Calculated properties

Within r2SCAN, TiTaC2 (space group P63/mmc) is found to have a unit cell volume of 84.96 Å³ and a number of atoms in the cell of 8.
Within PBEsol, NiPdP (space group P-62m) (remark: doubtful: it relaxed to a cell whose proportions differ from the given one's by over 8%) is found to have a unit cell volume (Z = 3) of 112.7 Å³.
YScCoNi (space group Pmc21) was studied in PBE, where its unit cell volume (Z = 2) equals 146.8 Å³.
Within SCAN, 2H-SiC (space group P63mc) is found to have a unit-cell volume (4 atoms) of 41.24 Å³.